First-principles data

| formula | symmetry | method | result |
|---|---|---|---|
| Co₄Ni | I4/m | r2SCAN | single-crystal elastic constant C16 -63.2 GPa |
| ZrAuGa₂ | P4/mmm | r2SCAN | single-crystal elastic constant C11 182 GPa; single-crystal elastic constant C12 115 GPa; single-crystal elastic constant C13 87.5 GPa; single-crystal elastic constant C33 191 GPa; single-crystal elastic constant C44 60.0 GPa; single-crystal elastic constant C66 66.1 GPa |
| Cu₃Zn₅ | P4/mmm | r2SCAN | single-crystal elastic constant C11 135 GPa; single-crystal elastic constant C12 121 GPa; single-crystal elastic constant C13 119 GPa; single-crystal elastic constant C33 130 GPa; single-crystal elastic constant C44 93.3 GPa; single-crystal elastic constant C66 97.1 GPa |
| Ca₃YPd₈ | R3m | r2SCAN | single-crystal elastic constant C11 169 GPa; single-crystal elastic constant C12 84.0 GPa; single-crystal elastic constant C13 77.6 GPa; single-crystal elastic constant C33 177 GPa; single-crystal elastic constant C44 35.5 GPa; single-crystal elastic constant C14 -9.9 GPa |
| MnSnF6 | R-3 | r2SCAN+U | single-crystal elastic constant C15 -4.5 GPa |
| Ca₂MgInN | P4/mmm | r2SCAN | single-crystal elastic constant C11 100 GPa; single-crystal elastic constant C12 24.6 GPa; single-crystal elastic constant C13 42.5 GPa; single-crystal elastic constant C33 108 GPa; single-crystal elastic constant C44 57.5 GPa; single-crystal elastic constant C66 29.4 GPa |
| NiTeSe₄ | C2/m | r2SCAN+rVV10 | single-crystal elastic constant C11 41.1 GPa; single-crystal elastic constant C12 23.7 GPa; single-crystal elastic constant C13 33.8 GPa; single-crystal elastic constant C22 110 GPa; single-crystal elastic constant C23 27.9 GPa; single-crystal elastic constant C33 73.6 GPa |
| Mn₃TiO₆ | P1 | r2SCAN+U | single-crystal elastic constant C11 255 GPa; single-crystal elastic constant C12 105 GPa; single-crystal elastic constant C13 108 GPa; single-crystal elastic constant C22 234 GPa; single-crystal elastic constant C23 83.7 GPa; single-crystal elastic constant C33 224 GPa |